Simulation summary

With PBEsol, we obtain for monoclinic HgCdSn2Se4 (C2/m, monoclinic) (remark: doubtful: this method may have relaxed the cell to another structure than the given one) a lowest zone-centre optic mode frequency (negative when imaginary) of 44.37 cm^-1.
Calculations on trigonal HfPtSSe3 (P3m1, trigonal) (ε_biax = +1.5% in the (0001) plane) with rVV10 yield a lowest zone-centre optic mode frequency (negative when imaginary) of 23.79 cm^-1.
With HSE06, we obtain for AuPdAgIn (Pmmm) a lowest zone-centre optic mode frequency (negative when imaginary) of 85.27 cm^-1.
Calculations on monoclinic CdMg3ZnS2Te3 (Cm, monoclinic) (under biaxial strain of -2.4% in the (001) plane, other dimensions fixed) with r2SCAN yield a lowest zone-centre optic mode frequency (negative when imaginary) of 40.75 cm^-1, a mean clamped-ion dielectric constant of 5.447 and a mean long-wavelength refractive index of 2.334.